DFT results

r2SCAN gives Ni₅Cu₂Zn₂ (C2/m) a quadrupole coupling size (Zn) of 2.85 MHz and a highest NQR line (Zn) of 0.769 MHz.

r²SCAN with HSE06 band edges predicts that the Mg_Y defect in CaFe2O4-type strontium yttrate (site 4c at 0.08 0.25 0.39) has a zero phonon line (electron capture at charge 0) of 4.21 eV, a relaxation energy (electron capture at charge 0) of 1.18 eV, a mean phonon energy (electron capture at charge 0) of 45 meV, a lower bound on the Huang Rhys factor (electron capture at charge 0) of 26.1, a classical barrier to nonradiative capture (electron capture at charge 0) of 1.96 eV and an emission peak if radiative (electron capture at charge 0) of 3.04 eV.

BLYP gives NaBaP (F4̄3m) (remark: without LO-TO splitting) a highest zone-center phonon of 179 cm-1.

r²SCAN+rVV10 predicts that Cs3Na2I3Br2 (I4/mmm) has a distance to the next valence band of 0.00 eV.

r2SCAN gives Pd4Ag (R-3m) a nearest neighbours (Pd–Pd) of 2.76 Å and a nearest neighbours (Ag–Ag) of 2.78 Å.

r²SCAN+U predicts that apatite-type Ba₅Mn₃O₁₂F(101̄1) (outermost layer a half-occupied layer of O, subsurface Ba, a half-occupied layer of O and O) has a moment within spheres of topmost atoms (Mn) of 1.52 μB.

MS2 predicts that ordered TaSi₁.₅Ge₀.₅C₂ (I4̄m2) (-4.5% biaxial strain in the (110) plane, other dimensions held) has a density of states within about 0.2 eV of the Fermi level of 0.511 states/eV per atom.

RPA@r²SCAN predicts that ZrTaPt₈ (Cmmm) has a formation energy of -0.38 eV/atom.

r2SCAN predicts that CoRhSn4 (C2/c) has a computed band gap of 0.00 eV.

r²SCAN+rVV10 shifted to the HSE06 gap gives As₂S₃O₁₂ (P2₁/c) a refractive index at 589 nm (along b) of 1.72, a refractive index at 589 nm (at 25° from c) of 1.73 and a refractive index at 589 nm (at 25° from a) of 1.74.

r2SCAN gives Ag₈Sn₃(100) (C2/m) (13.6 Å film) a density of states within about 0.2 eV of the Fermi level of 0.292 states/eV per atom.

HSE06 predicts that KLiReF₆ (P3̄1c) has a computed band gap of 4.19 eV.